Simulation summary

Y$_2$CrFe in #160, substitutional Mn impurity at the Cr site, 1/7 substitution / r²SCAN+rVV10 / average DOS within approximately ±0.4 eV of the Fermi level: 0.977 states/eV per atom
melt-quenched amorphous Hf$_{0.6}$Ti$_{0.27}$La$_{0.13}$O$_{1.94}$ / r²SCAN+rVV10 (remark: a learned potential made the glass) / ρ: 7.527 g/cm³ / elastic modulus: 126.268 GPa / average coordination number of the cations: 6.264 / bond length (mean): 2.131 angstrom / energy of formation ΔE$_f$: -3.629 eV/atom